First-principles data

Task: estimate the HSE result for the Sc-Rh-Cu compound ScRh<sub>2</sub>Cu (P4/mmm, tetragonal).
Answer: volume of the conventional unit cell (Z = 1) 57.61 Å³